Simulation summary

r²SCAN+rVV10 gives hexagonal In2BaP2 in P6_3/mmc a band center ε_3p − E_VBM of occupied P states of -2.92 eV.
HSE06 with spin–orbit coupling gives orthorhombic SnAg2BaSe4 in I222 a thermopower S (undoped, a direction, 600 K) of -238 μV K⁻¹, a thermopower S (undoped, a direction, 900 K) of -135 μV K⁻¹, a Seebeck tensor component S_bb at 600 K without doping of 109 μV K⁻¹, a Seebeck tensor component S_bb at 900 K without doping of 150 μV K⁻¹, a thermoelectric power of the undoped crystal parallel to the c axis at 600 K of -167 μV K⁻¹ and a thermoelectric power of the undoped crystal parallel to the c axis at 900 K of -92 μV K⁻¹.
PBEsol+D3 predicts that orthorhombic ZnMg2STe2 in Imm2 has a S-wave velocity of the polycrystalline material of 1.778 km/s and an elastic Debye temperature θ_D of 199.2 K.
LDA predicts that tetragonal NiPt2Fe in P4/mmm (ε_biax = +0.5% in the (001) plane) has a net magnetic moment μ of 1.12 μ_B/atom.